| Formula | Space group | Case | Method | Remark | Calculated band gap [eV] |
|---|---|---|---|---|---|
| La4Al | I4/m | - | DFT (r2SCAN) | - | 0.00 |
| NaInGe2O6 | C2/c | - | hybrid DFT (HSE06) | - | 4.40 |
| Hf2PtSe3STe2 | Cm | (001) biaxial strain, ε = +2% | HSE06+D3(BJ) | - | 0.79 |
| RuFeP2 | P21/m | +0.5% biaxial strain in the (001) plane | PBEsol+DMFT | - | 0.00 |
| Bi3SbSe3 | P21/m | - | hybrid DFT (HSE06) | - | 0.69 |
| La2SmO3I3 | Cmme | - | an optimally tuned hybrid | 4f levels left out | 6.00 |
| C4H10Cl2N10Zn | C2/c | +2.4% biaxial strain in the (001) plane | ωB97X | - | 10.50 |
| Cu2TiO4 | P2/m | - | DFT (r2SCAN) | - | 0.66 |